DFT results

We ran r²SCAN on trigonal Al<sub>4</sub>As<sub>2</sub>O<sub>9</sub> [P-3c1, trigonal] and found that its splitting between the top two valence bands at the VBM is 0.20 eV, its minimum energy separation to the next conduction band for states near the CBM is 0.00 eV, its minimum splitting between the top two valence bands near the VBM is 0.00 eV, its splitting between the spin-up and spin-down conduction band minima is 0.00 eV and its abs(E<sub>v</sub>↑ − E<sub>v</sub>↓) is 0.00 eV.